| crystal | space group | system | theory | result |
|---|---|---|---|---|
| CaCu2O4 | Pmna, orthorhombic | temp. 600 K | r²SCAN | median phonon group velocity (heat-carrying modes, κ_max direction) 2.3 km s⁻¹; κ-weighted median phonon lifetime for transport along the most conductive direction 3.8 ps |
| Sr2BN2Cl | Pnma, orthorhombic | temp. 300 K | r²SCAN | median group velocity of heat-carrying phonons along the direction of lowest thermal conductivity 1.5 km s⁻¹; median phonon scattering time for heat-carrying modes in the direction of poorest heat conduction 8.8 ps |
| WTeSe | P-6m2, hexagonal | temp. 600 K | r2SCAN+rVV10 | median group velocity of heat-carrying phonons along the direction of lowest thermal conductivity 1.3 km s⁻¹; median phonon scattering time for heat-carrying modes in the direction of poorest heat conduction 53 ps |
| Ac2BiIrO8 | P-1, triclinic | temp. 600 K | r²SCAN | median phonon group velocity (heat-carrying modes, κ_max direction) 1.9 km s⁻¹; κ-weighted median phonon lifetime for transport along the most conductive direction 7.5 ps |
| Na2LiIrO4 | P2/m, monoclinic | temp. 300 K | r²SCAN | median group velocity of heat-carrying phonons along the direction of lowest thermal conductivity 1.8 km s⁻¹; median phonon scattering time for heat-carrying modes in the direction of poorest heat conduction 7.6 ps |
| Na2Ca3Br8 | C2/m, monoclinic | temp. 300 K | r2SCAN+rVV10 | median group velocity of heat-carrying phonons along the direction of lowest thermal conductivity 0.79 km s⁻¹; median phonon scattering time for heat-carrying modes in the direction of poorest heat conduction 6.2 ps |
| Cu3Nb2O8 | P-1, triclinic | temp. 600 K | r²SCAN | median phonon group velocity (heat-carrying modes, κ_max direction) 2.1 km s⁻¹; κ-weighted median phonon lifetime for transport along the most conductive direction 1.7 ps |
| γ-triphosphorus pentanitride | - | temp. 600 K | r²SCAN | median group velocity of heat-carrying phonons along the direction of lowest thermal conductivity 3.5 km s⁻¹; median phonon scattering time for heat-carrying modes in the direction of poorest heat conduction 8.8 ps |
| alpha-Zr2O(PO4)2 | C2/m | at 300 K | r²SCAN | median group velocity of heat-carrying phonons along the direction of lowest thermal conductivity 2.0 km s⁻¹; median phonon scattering time for heat-carrying modes in the direction of poorest heat conduction 12 ps |
| RbPSe2S | Immm | at 300 K | r2SCAN+rVV10 | median group velocity of heat-carrying phonons along the direction of lowest thermal conductivity 1.1 km s⁻¹; median phonon scattering time for heat-carrying modes in the direction of poorest heat conduction 6.3 ps |
| BiAlO3 | Pcca, orthorhombic | temp. 600 K | r²SCAN | median phonon group velocity (heat-carrying modes, κ_max direction) 2.0 km s⁻¹; κ-weighted median phonon lifetime for transport along the most conductive direction 2.7 ps |
| BaPtTeO6 | P312 | at 600 K | r²SCAN | median group velocity of heat-carrying phonons along the direction of lowest thermal conductivity 1.6 km s⁻¹; median phonon scattering time for heat-carrying modes in the direction of poorest heat conduction 8.7 ps |
| Mg2Al2S5 | P-3m1 | at 300 K | r2SCAN+rVV10 | median phonon group velocity (heat-carrying modes, κ_max direction) 2.8 km s⁻¹; κ-weighted median phonon lifetime for transport along the most conductive direction 8.5 ps |
| ordered CrSe1.5S0.5 | P3m1, trigonal | temp. 600 K | r2SCAN+rVV10 | median group velocity of heat-carrying phonons along the direction of lowest thermal conductivity 1.5 km s⁻¹; median phonon scattering time for heat-carrying modes in the direction of poorest heat conduction 37 ps |
| YCrOTe2 | C2/m | at 300 K | r²SCAN | median phonon group velocity (heat-carrying modes, κ_max direction) 1.6 km s⁻¹; κ-weighted median phonon lifetime for transport along the most conductive direction 9.9 ps |
| Al2Se2S | C2/m, monoclinic | temp. 300 K | r2SCAN+rVV10 | median phonon group velocity (heat-carrying modes, κ_max direction) 2.3 km s⁻¹; κ-weighted median phonon lifetime for transport along the most conductive direction 9.2 ps |
| MnSeO4·H2O | C2/c, monoclinic | temp. 300 K | r2SCAN+U | median heat-carrier speed 2.1 km s⁻¹ |
| YOS | Cmce, orthorhombic | temp. 300 K | r²SCAN | median phonon group velocity (heat-carrying modes, κ_max direction) 2.8 km s⁻¹; κ-weighted median phonon lifetime for transport along the most conductive direction 2.6 ps |
| IrSbS4 | C2/m, monoclinic | temp. 300 K | r2SCAN+rVV10 | median group velocity of heat-carrying phonons along the direction of lowest thermal conductivity 1.1 km s⁻¹; median phonon scattering time for heat-carrying modes in the direction of poorest heat conduction 100 ps |
| sodium indium tungstate | P2/c, monoclinic | temp. 600 K | r²SCAN | median phonon group velocity (heat-carrying modes, κ_max direction) 1.7 km s⁻¹; κ-weighted median phonon lifetime for transport along the most conductive direction 3.4 ps |
| Gd2O2Te | I4/mmm | at 600 K | r²SCAN | median phonon group velocity (heat-carrying modes, κ_max direction) 1.9 km s⁻¹; κ-weighted median phonon lifetime for transport along the most conductive direction 1.2 ps |
| CsTmCoS3 | Cmcm, orthorhombic | temp. 300 K | r2SCAN+rVV10 | median phonon group velocity (heat-carrying modes, κ_max direction) 1.4 km s⁻¹; κ-weighted median phonon lifetime for transport along the most conductive direction 11 ps |
| LaIn3S6 | P21/m | at 300 K | r²SCAN | median group velocity of heat-carrying phonons along the direction of lowest thermal conductivity 1.5 km s⁻¹; median phonon scattering time for heat-carrying modes in the direction of poorest heat conduction 10 ps |
| Na3Sc(BO3)2 | P2_1/c, monoclinic | temp. 300 K | r²SCAN | median heat-carrier speed 2.9 km s⁻¹ |